Ag4Al (Cmmm)
functional: PBEsol
unit cell volume: 177.7 Å³
number of formula units Z: 2
volume per atom: 17.77 Å³

orthorhombic Lu$_2$ZnZrO$_6$ (Cmc2$_1$)
functional: HSE06
volume of the conventional unit cell: 483.6 Å³
number of atoms in the cell: 40

cubic K$_3$BaNb$_4$O$_{12}$ (Im$\bar{3}$m)
functional: r2SCAN
volume of the unit cell: 521.2 Å³
number of atoms in the cell: 40

rhombohedral InGa$_2$ (R$\bar{3}$m)
functional: PBEsol
unit cell volume (hexagonal axes): 202.6 Å³
number of atoms in the cell: 9

La2CoIrGe2 (P-4m2)
functional: PET-OMat-S (machine-learned potential)
unit cell volume: 130.0 Å³
number of atoms in the cell: 6

rhombohedral Hg$_5$Se$_4$Te (R3m)
functional: LDA
unit cell volume (hexagonal axes): 881.2 Å³
number of formula units Z: 3
volume per atom: 29.37 Å³

Pt2Mo-type VNi2 (Immm)
functional: PBEsol
unit cell volume (6 atoms): 65.93 Å³
volume per atom: 10.99 Å³

monoclinic HfS$_2$Br$_2$ (C2/m)
functional: HSE06+D3
conventional cell volume: 533.3 Å³
number of atoms in the cell: 20
volume per atom: 26.67 Å³

BaTcSi (P4/nmm)
functional: PBE
unit cell volume (6 atoms): 179.9 Å³

Cs2VAs2 (Ibam)
functional: r²SCAN+rVV10
cell volume (Z = 4): 705.0 Å³
volume per atom: 35.25 Å³

hexagonal NaSnN (P6$_3$mc)
functional: PET-OMAD-S (machine-learned potential)
unit cell volume (Z = 2): 104.1 Å³

orthorhombic ScNiSn (Pnma)
functional: MACE-MPA-0 (machine-learned potential)
volume of the conventional unit cell: 220.3 Å³
number of atoms in the cell: 12
volume per atom: 18.36 Å³

tetragonal ScNbMnFe (P4$_2$/mmc)
functional: MACE-MPA-0 (machine-learned potential)
cell volume (8 atoms): 119.4 Å³
volume per atom: 14.93 Å³

orthorhombic Sn$_3$VMo$_3$SbO$_{16}$ (Cmm2)
functional: r2SCAN
unit cell volume: 553.0 Å³
number of formula units Z: 2
volume per atom: 11.52 Å³

tetragonal WPt$_9$Ga$_2$ (P4/mmm)
functional: r2SCAN
conventional cell volume (12 atoms): 181.3 Å³

monoclinic Li$_2$MoO$_4$ (C2/c)
functional: r²SCAN+rVV10
conventional cell volume (Z = 4): 274.7 Å³